First-principles data

BaZnOS (barium zinc oxysulfide) in P3m1 by LDA => cell volume V (4 atoms) 80.70 Å³, volume per atom 20.18 Å³
LaO6Ra2Ta in Fm-3m by HSE06 => unit-cell volume 668.4 Å³, number of atoms in the cell 40, volume per atom 16.71 Å³
YbHfF6 in Fm-3m by r2SCAN => volume of the unit cell (Z = 4) 633.3 Å³
LaNiSn in P6_3/mmc by HSE06 => volume of the unit cell (6 atoms) 141.7 Å³, volume per atom 23.61 Å³
SrCr10O15 in Cmce by r²SCAN+U => unit cell volume (Z = 4) 1090 Å³
AuZr4 in I4/mmm by PBEsol => unit cell volume (Z = 2) 210.4 Å³
Mg2MnWO6 in P-1 by r2SCAN => unit cell volume (20 atoms) 223.8 Å³, volume per atom 11.19 Å³
CsHgInSe2 in Cmme by MACE-MPA-0 (machine-learned potential) => unit cell volume (20 atoms) 794.1 Å³
Na2SeO4 (sodium selenate) in Fddd by PBE => volume of the unit cell 820.4 Å³, number of atoms in the cell 56, volume per atom 14.65 Å³
ThCr2Si2-type As2BaRu2 by r2SCAN => unit cell volume 215.0 Å³, number of formula units Z 2
Al3Se4 in R-3m by r²SCAN+D3(BJ) => conventional cell volume (hexagonal axes, 21 atoms) 439.3 Å³
BrCl2Cs3 in Immm by WC => unit cell volume 518.1 Å³, number of formula units Z 2